Calculated properties

Ca$_3$MnSc$_3$Se$_8$ (R-3m)
functional: r2SCAN meta-GGA
nearest-neighbour bond length d(Sc–Se): 2.73 angstrom
nearest-neighbour bond length d(Mn–Se): 2.75 angstrom
nearest-neighbour bond length d(Ca–Se): 2.90 angstrom

C8H10Mn3N8O10 (P21/c)
functional: r2SCAN+rVV10
root-mean-square displacement of oxygen atoms along a at 298 K: 0.141 angstrom
root-mean-square displacement of oxygen atoms along b at 298 K: 0.109 angstrom
O c-axis RMS displacement at 298 K: 0.158 angstrom
root-mean-square displacement of nitrogen atoms along a at 298 K: 0.119 angstrom
root-mean-square displacement of nitrogen atoms along b at 298 K: 0.118 angstrom
N c-axis RMS displacement at 298 K: 0.139 angstrom